First-principles data

Within a learned potential, harmonic, at constant volume, on a structure that the potential relaxed and DFT didn't, ClISc (C2/m) is found to have a harmonic heat capacity at 298 K by a learned potential of 70.8 J/(mol K). the Zr-Rh-Bi compound ZrRhBi (F-43m) was studied in PBEsol, quasi-harmonic to first order, at constant pressure, where its heat capacity at constant pressure at 300 K by PBEsol equals 72.3 J/(mol K).